Calculated properties

According to r2SCAN + spin-orbit coupling, hexagonal BiBaNa (P-62m) (remark: The undoped crystal's own electrons and holes change the coefficient by 10 μV/K or more up to 10¹⁸ per cm³ at 600 K and up to 10¹⁹ at 900 K, and the second set's often at heavier doping and lower temperature too. Those values, of which some even have their sign reversed, hang on the gap, and on giving electrons and holes the same relaxation time. r2SCAN usually makes a gap too narrow. HSE06 gives these bands a gap of 0.47 eV) has a S (undoped, τ ∝ 1/DOS, 300 K) of -816 uV/K, a S (undoped, τ ∝ 1/DOS, 600 K) of -436 uV/K and a S (undoped, τ ∝ 1/DOS, 900 K) of -290 uV/K.

At the PBEsol level, Zr7W6O30 (P3) (on the lattice of Ti7W6O30) shows a density of electronic states g(E) within roughly 0.4 eV on either side of the Fermi level of 0.245 states/eV per atom.

According to MACE-MPA-0 (machine-learned potential), RuGe2 (P4/mmm) (on the lattice of RuSi2) has a modulus of rigidity (Hill average) of 93.49 GPa, a Young's modulus (Voigt–Reuss–Hill average) of 255.0 GPa, a stiffness matrix element C11 of 437.0 GPa, a stiffness matrix element C12 of 173.6 GPa, a stiffness matrix element C13 of 265.4 GPa and a stiffness matrix element C33 of 615.8 GPa.

At the r2SCAN+rVV10 level, SrGa2Cl8 (P2/c) shows a hull distance of 0.0 meV/atom, a cohesive energy of the solid of 3.52 eV per atom and a mass density of 2.82 g/cm3.